{"compound": "InSn", "space_group": "P6_3/mmc", "method": "DFT-PBEsol", "cell volume (4 atoms) [Å³]": 113.2}
{"compound": "Li2HOCl", "space_group": "Pnma", "method": "MACE-MPA-0 (machine-learned potential)", "cell volume (20 atoms) [Å³]": 303.9}
{"compound": "Cu5Sn2Te7", "space_group": "C2", "method": "DFT-r2SCAN", "cell volume (Z = 2) [Å³]": 784.8}
{"compound": "Al3PSb2", "space_group": "I-4m2", "method": "DFT-r2SCAN", "cell volume [Å³]": 314.7, "number of atoms in the cell": 12, "volume per atom [Å³]": 26.23}
{"compound": "AuCu7In4", "space_group": "P-3m1", "method": "DFT-PBEsol", "cell volume [Å³]": 180.0, "number of formula units Z": 1}
{"compound": "WGa", "space_group": "Cmcm", "method": "mBEEF", "cell volume [Å³]": 119.2, "number of formula units Z": 4}
{"compound": "LaAlO3", "space_group": "Imma", "method": "SevenNet-0 (machine-learned potential)", "cell volume [Å³]": 222.9, "number of formula units Z": 4}
{"compound": "HfZr3O8", "space_group": "C2/m", "method": "SevenNet-l3i5 (machine-learned potential)", "cell volume (24 atoms) [Å³]": 270.2, "volume per atom [Å³]": 11.26}
{"compound": "Pb4S3Se", "space_group": "P4/mmm", "method": "DFT-r2SCAN", "cell volume [Å³]": 219.1, "number of atoms in the cell": 8}
{"compound": "bcc Mo", "method": "EAM (force field)", "cell volume (2 atoms) [Å³]": 31.26, "volume per atom [Å³]": 15.63}
{"compound": "BaPtGe", "space_group": "P213", "method": "PET-OMat-S (machine-learned potential)", "cell volume (12 atoms) [Å³]": 323.6}
{"compound": "CsMgAs", "space_group": "P4/nmm", "method": "optB88-vdW", "cell volume [Å³]": 184.5, "number of atoms in the cell": 6}
{"compound": "BaSrV4Mo2O16", "space_group": "C2/m", "method": "DFT-r2SCAN", "cell volume (48 atoms) [Å³]": 744.1, "volume per atom [Å³]": 15.50}
{"compound": "TiMo2TaTe8", "space_group": "P-6m2", "method": "vdW-DF3-opt1", "cell volume [Å³]": 310.0, "number of atoms in the cell": 12, "volume per atom [Å³]": 25.84}
{"compound": "SrCd2", "space_group": "Imma", "method": "DFT-r2SCAN", "cell volume [Å³]": 348.4, "number of atoms in the cell": 12}
{"compound": "SnGe", "space_group": "P6_3mc", "method": "DFT-PBE", "cell volume (4 atoms) [Å³]": 119.8}
{"compound": "MnSnO4", "space_group": "I4_1md", "method": "r²SCAN+rVV10", "cell volume (24 atoms) [Å³]": 253.9}
{"compound": "CeSiO4", "space_group": "I41/amd", "method": "r²SCAN0", "cell volume (24 atoms) [Å³]": 296.9}
{"compound": "RbMgAuTe2", "space_group": "Cmme", "method": "DFT-HSE06", "cell volume (Z = 4) [Å³]": 704.5}
{"compound": "NbWSSe3", "space_group": "P3m1", "method": "HSE06+D3(BJ)", "cell volume [Å³]": 114.4, "number of atoms in the cell": 6}
{"compound": "Ni2In3", "space_group": "P-3m1", "method": "DFT (LDA)", "cell volume [Å³]": 84.40, "number of formula units Z": 1, "volume per atom [Å³]": 16.88}
{"compound": "Cs2K2Mg4SbAs3", "space_group": "I4mm", "method": "PET-MAD-S 1.6 (machine-learned potential)", "cell volume (24 atoms) [Å³]": 737.0}
{"compound": "TiSiO4", "space_group": "C2", "method": "PET-OMat-S (machine-learned potential)", "remark": "doubtful", "cell volume [Å³]": 458.8, "number of atoms in the cell": 24}
{"compound": "Rb2TeO2F4", "space_group": "I4/m", "method": "SevenNet-0 (machine-learned potential)", "cell volume (Z = 2) [Å³]": 377.1}
{"compound": "KVO2(OH)2", "space_group": "P212121", "method": "DFT-r2SCAN", "cell volume [Å³]": 427.8, "number of atoms in the cell": 32}
{"compound": "rock-salt KCl", "space_group": "Fm-3m", "method": "DFT-r2SCAN", "cell volume (Z = 4) [Å³]": 249.0}
{"compound": "MoGaSi", "space_group": "Fdd2", "method": "DFT-r2SCAN", "cell volume [Å³]": 342.2, "number of atoms in the cell": 24}
{"compound": "cubic perovskite NiAgF3", "method": "DFT-PBEsol", "remark": "doubtful", "cell volume [Å³]": 58.94, "number of formula units Z": 1, "volume per atom [Å³]": 11.79}
{"compound": "PbZn4Se5", "space_group": "I4/mmm", "method": "vdW-DF2", "cell volume [Å³]": 487.5, "number of formula units Z": 2}
{"compound": "Ga3AlSb4", "space_group": "Amm2", "method": "PET-MAD-S 1.6 (machine-learned potential)", "cell volume [Å³]": 465.3, "number of atoms in the cell": 16}
{"compound": "MoBrF2", "space_group": "I41/amd", "method": "r²SCAN+U", "cell volume [Å³]": 775.0, "number of formula units Z": 8}
{"compound": "Cs2Ag2F5", "space_group": "P4/mmm", "method": "DFT-r2SCAN", "cell volume (9 atoms) [Å³]": 177.6}